Calculated properties

orthorhombic SrZn<sub>2</sub>AlSi in Imm2, No. 44 was studied in r²SCAN, where its volume of the unit cell (Z = 2) equals 195.5 Å³.

rhombohedral Y<sub>3</sub>Se<sub>4</sub> in R3m, No. 160 was studied in vdW-DF-cx, where its volume of the conventional unit cell (hexagonal axes) equals 555.2 Å³ and its number of formula units Z equals 3.

orthorhombic Ti<sub>4</sub>PtAg in Cmmm, No. 65 was studied in r2SCAN+rVV10, where its unit cell volume (12 atoms) equals 194.8 Å³.

orthorhombic GeSi<sub>2</sub> in Imm2, No. 44 was studied in Tersoff (force field), where its volume of the unit cell equals 250.2 Å³ and its number of formula units Z equals 4.

Cm(H2PO2)3·H2O in P-1 was studied in r2SCAN+rVV10, where its unit cell volume (38 atoms) equals 415.7 Å³ and its volume per atom equals 10.94 Å³.

Within r²SCAN, tetragonal V<sub>2</sub>MoRh in P4/mmm, No. 123 is found to have a unit cell volume of 55.84 Å³ and a number of atoms in the cell of 4.

Sc2PbZrO6 in R3 was studied in r²SCAN, where its volume of the unit cell (hexagonal axes, Z = 3) equals 392.1 Å³.

Within PET-OMat-S (machine-learned potential), tetragonal Co<sub>3</sub>Ir in P4/mmm, No. 123 is found to have a cell volume V (Z = 1) of 47.58 Å³.

MoPt3 in P4/mmm was studied in PET-MAD-S 1.6 (machine-learned potential), where its unit cell volume equals 61.08 Å³, its number of atoms in the cell equals 4 and its volume per atom equals 15.27 Å³.

Within r²SCAN, triclinic Ca<sub>12</sub>PbTi<sub>11</sub>(BO<sub>3</sub>)<sub>24</sub> in P-1, No. 2 is found to have a conventional cell volume of 1264 Å³ and a number of atoms in the cell of 120.

Within HSE06+D3, In(OH)S in Cmc21 is found to have a volume of the conventional unit cell (16 atoms) of 223.2 Å³.

tetragonal La<sub>3</sub>Zn<sub>2</sub>Si in P4/mmm, No. 123 was studied in GGA-PBEsol, where its unit cell volume (6 atoms) equals 148.8 Å³.

Within GGA-PBE, orthorhombic Hf<sub>3</sub>VCN<sub>3</sub> in Amm2, No. 38 is found to have a unit-cell volume of 181.6 Å³ and a number of atoms in the cell of 16.

Within HSE, rhombohedral V<sub>2</sub>Mn<sub>3</sub>CoSn<sub>2</sub> in R3m, No. 160 is found to have a unit cell volume (hexagonal axes) of 310.8 Å³ and a number of atoms in the cell of 24.

monoclinic LiMnP<sub>2</sub>O<sub>7</sub> in P2<sub>1</sub>, No. 4 was studied in r2SCAN+U, where its unit cell volume equals 258.5 Å³, its number of formula units Z equals 2 and its volume per atom equals 11.75 Å³.

Au2RuMoO6 in P1 was studied in r²SCAN, where its unit cell volume (Z = 6) equals 801.0 Å³.